Nd2O2S (space group P-3m1) by SevenNet-0 (machine-learned potential) -> volume of the unit cell 94.10 Å³, number of atoms in the cell 5
rhombohedral C5 Hf1 Nb2 Si2 (space group No. 160) by r²SCAN -> volume of the unit cell (hexagonal axes, 30 atoms) 390.3 Å³
tetragonal Ce1 Cu1 O1 Te1 (space group No. 129) by GGA-PBEsol -> volume of the unit cell 149.7 Å³, number of atoms in the cell 8
trigonal Al1 C2 W1 (space group No. 156) by r²SCAN -> volume of the unit cell (4 atoms) 50.41 Å³
monoclinic Co4 Ge4 Ti1 V3 (space group No. 6) by N12 -> volume of the unit cell (Z = 1) 151.4 Å³
cubic perovskite SrFeO3 (space group No. 221) by GGA-PBEsol -> volume of the unit cell 54.28 Å³, number of formula units Z 1
orthorhombic Ge1 H2 I2 (space group No. 42) by r2SCAN+rVV10 -> volume of the unit cell 528.8 Å³, number of atoms in the cell 20
monoclinic Hf1 Ni3 Pd1 Sb4 Ti2 (space group No. 6) by GGA-PBEsol -> volume of the unit cell (Z = 1) 198.6 Å³
tetragonal Ir1 Mn1 Zn2 (space group No. 139) by r²SCAN -> volume of the unit cell (Z = 2) 110.4 Å³, volume per atom 13.80 Å³
tetragonal Cu5 Ni1 (space group No. 123) by SevenNet-0 (machine-learned potential) -> volume of the unit cell 69.63 Å³, number of formula units Z 1
trigonal Ga2 Mg2 O2 Se3 (space group No. 164) by SevenNet-l3i5+D3(BJ) (machine-learned potential) -> volume of the unit cell (9 atoms) 165.1 Å³
tetragonal Fe5 Ga2 Ni1 (space group No. 139) by GGA-PBEsol -> volume of the unit cell 184.8 Å³, number of atoms in the cell 16, volume per atom 11.55 Å³
Ti3Al (space group P63/mmc) by r2SCAN+rVV10 -> volume of the unit cell 131.6 Å³, number of formula units Z 2
monoclinic Al1 Ga2 In1 O6 (space group No. 8) by GGA-PBE -> volume of the unit cell 231.1 Å³, number of atoms in the cell 20
monoclinic Bi1 Nd1 O6 Ra2 (space group No. 12) by r²SCAN -> volume of the unit cell 345.2 Å³, number of atoms in the cell 20
monoclinic C14H20O2 (space group No. 14) by r2SCAN+rVV10 -> volume of the unit cell 629.3 Å³, number of atoms in the cell 72
rhombohedral P2 Pb1 Sn1 (space group No. 160) by LDA -> volume of the unit cell (hexagonal axes, Z = 3) 358.0 Å³
orthorhombic Al3 Au5 Sr1 (space group No. 63) by r²SCAN -> volume of the unit cell 727.9 Å³, number of atoms in the cell 36
cubic Cu4 In1 Zr1 (space group No. 216) by r²SCAN -> volume of the unit cell 349.2 Å³, number of atoms in the cell 24
AlTeS (space group P21/c) by r²SCAN -> volume of the unit cell 280.9 Å³, number of formula units Z 4
WZ InP by GFN1-xTB (tight binding) -> volume of the unit cell (Z = 2) 106.8 Å³, volume per atom 26.70 Å³
monoclinic Gd1 Pa1 Rh2 (space group No. 11) by r²SCAN -> volume of the unit cell (Z = 2) 172.7 Å³
L11-ordered AuCu by GGA-PBEsol -> volume of the unit cell (hexagonal axes) 86.72 Å³, number of atoms in the cell 6
Li12Cu10Te11 (space group C2) by r2SCAN+rVV10 -> volume of the unit cell 1239 Å³, number of atoms in the cell 66